Compound & System & Functional & Remark & Result \\
\hline
glassy Si₄₀N₄₀O₂₀ & Oᵢ, mean over sites & HSE06 & this method missed its lab check in oxides; a learned potential made the glass; only 1 of 6 sites gave a value & ε_vert(0→+1) − E_VBM -0.22 eV; E_CBM − ε_vert(0→+1) 5.36 eV; ε_vert(-1→0) − E_VBM 0.46 eV; E_CBM − ε_vert(-1→0) 4.32 eV \\
amorphous Si3N4 & Ca on Si's site, mean over sites & HSE06 & this method missed its lab check in oxides; a learned potential made the glass & ε_vert(-1→-2) − E_VBM 2.08 eV; E_CBM − ε_vert(-1→-2) 2.10 eV \\
glassy Al₄₀O₆₀ & Sc_Al, mean over sites & HSE06 & this method missed its lab check; a learned potential made the glass; only 2 of 6 sites gave a value & ε_vert(+1→0) − E_VBM 2.29 eV; E_CBM − ε_vert(+1→0) 3.33 eV \\
glassy Ga₄₀O₆₀ & Zn_Ga, mean over sites & HSE06 & this method missed its lab check; a learned potential made the glass; only 3 of 6 sites gave a value & ε_vert(-1→0) − E_VBM 0.07 eV; E_CBM − ε_vert(-1→0) 3.72 eV \\